DFT results

derived from AFQMC on cohesion (with the RPA's size correction) gives Be2GeSiN4 (#82) a correlation component E_coh^corr of the cohesive energy of 2.01 eV per atom.